- GaLiTeS in Pna2$_1$: r²SCAN+rVV10 formation energy -0.9 eV/atom
- Co$_3$FeGe(001) slab in Cmcm, film thickness 7.9 Å: PBEsol net magnetic moment 1.3 μB/atom